| Formula | Symmetry | Theory | Cell volume V (16 atoms) [Å³] |
|---|---|---|---|
| ordered W<sub>0.125</sub>Mo<sub>0.875</sub>N | P3m1 | DFT (PBEsol) | 157.5 |